Simulation summary

Task: estimate the DFT-r2SCAN result for a Sn–N defect pair ($\mathrm{Sn_{In}}$–$\mathrm{N_{O}}$) in InGaZnO$_4$ (IGZO) [No. 10] (ordered mixed crystal).
Answer: metastable (+4/+3) CTL above the VBM -0.23 eV, metastable (+3/+2) CTL above the VBM -0.43 eV and metastable (+2/+1) CTL above the VBM -0.37 eV